NiCuSr2N2 (space group Pmmm) by r2SCAN => unit-cell volume 101.6 Å³, number of atoms in the cell 6
Zr2MgN3 (space group C2/c) by PBEsol => unit-cell volume (Z = 4) 273.4 Å³
Zn3CdS2Se2 (space group P3m1) by PET-OMAD-S (machine-learned potential) => unit-cell volume (8 atoms) 176.6 Å³, volume per atom 22.07 Å³
PtSi2 (space group Pnnm) by r2SCAN => unit-cell volume (Z = 2) 95.82 Å³, volume per atom 15.97 Å³
SnAs2O7 (space group C2) by r2SCAN => unit-cell volume 267.0 Å³, number of formula units Z 2
NbTaN2 (space group P-6m2) by PBE => unit-cell volume 43.91 Å³, number of formula units Z 1
Si6Se (space group I-4m2) by r²SCAN+rVV10 => unit-cell volume 1182 Å³, number of formula units Z 8
AlCaSr2O4F (space group Fmmm) by r2SCAN => unit-cell volume (72 atoms) 964.8 Å³
GaIn4As5 (space group I-4) by PET-MAD-S 1.6 (machine-learned potential) => unit-cell volume 544.1 Å³, number of formula units Z 2, volume per atom 27.21 Å³
Ru4MoTi5 (space group P4/mmm) by HSE06 => unit-cell volume 145.2 Å³, number of formula units Z 1, volume per atom 14.52 Å³
Al6CoFeMn4 (space group Amm2) by PET-OMat-S (machine-learned potential) => unit-cell volume 297.9 Å³, number of atoms in the cell 24
Al2GaIn2N5 (space group I-4m2) by r2SCAN => unit-cell volume (20 atoms) 250.5 Å³
MoTaGe2Si2 (space group Amm2) by PBE => unit-cell volume (12 atoms) 180.7 Å³, volume per atom 15.06 Å³
ZrVC2 (space group P4/mmm) by MACE-MPA-0 (machine-learned potential) => unit-cell volume (4 atoms) 44.60 Å³
strontium zinc oxide (space group Cmcm) by rigid-ion Morse (force field) => unit-cell volume 223.2 Å³, number of formula units Z 4, volume per atom 13.95 Å³
Mg4HfSiO8 (space group C2/m) by PBE => unit-cell volume 306.7 Å³, number of formula units Z 2
ZrBaS2F2 (space group P4mm) by SevenNet-0 (machine-learned potential) => unit-cell volume (6 atoms) 109.0 Å³
InAl5P3As3 (space group Cm) by PBE => unit-cell volume 553.5 Å³, number of atoms in the cell 24, volume per atom 23.06 Å³
MoWC2 (space group P-6m2) by PET-MAD-S 1.6 (machine-learned potential) => unit-cell volume 41.96 Å³, number of atoms in the cell 4, volume per atom 10.49 Å³
AlPtSc (space group Pnma) by r2SCAN => unit-cell volume (Z = 4) 209.5 Å³
C2Ge3Si7 (space group Cm) by r2SCAN => unit-cell volume 424.5 Å³, number of atoms in the cell 24, volume per atom 17.69 Å³
Ni2Ti (space group Cmcm) by MEAM (force field) (remark: doubtful: it relaxed to a cell whose proportions differ from the given one's by over 8%) => unit-cell volume 153.8 Å³, number of formula units Z 4
IrCeSi3 (space group I4mm) by PBEsol+U => unit-cell volume 171.2 Å³, number of formula units Z 2, volume per atom 17.12 Å³
1T''-niobium ditelluride by r²SCAN+D3(BJ) => unit-cell volume 473.3 Å³, number of atoms in the cell 18
Pt2Yb2Li (space group Immm) by r2SCAN => unit-cell volume 201.2 Å³, number of atoms in the cell 10
CsGeBiBr6 (space group P312) by vdW-DF-C09 (remark: doubtful: it relaxed to a cell whose proportions differ from the given one's by over 8%) => unit-cell volume 348.9 Å³, number of atoms in the cell 9
Ag3Co3Sn2 (space group Pm) by PBEsol => unit-cell volume 121.4 Å³, number of atoms in the cell 8
Cd5ZnS3Se3 (space group P3m1) by LDA => unit-cell volume 292.9 Å³, number of formula units Z 1, volume per atom 24.41 Å³
Sr3Ti3O12B2 (space group P-62m) by r2SCAN => unit-cell volume 242.4 Å³, number of formula units Z 1
MgCdSn2O6 (space group R3) by PBE => unit-cell volume (hexagonal axes) 377.5 Å³, number of formula units Z 3
SnMgSe2 (space group P-3m1) by optB88-vdW => unit-cell volume 101.3 Å³, number of atoms in the cell 4
Na3Li(SO4)2·6H2O (space group R3c) by r2SCAN => unit-cell volume (hexagonal axes, Z = 6) 1822 Å³